Calculated properties

We ran PBEsol on the Sn2SiGe3(100) surface in #119 (8.4 Å film, hydrogen-capped) and found that its surface energy relative to the bulk and H2 molecules is 0.326 J/m².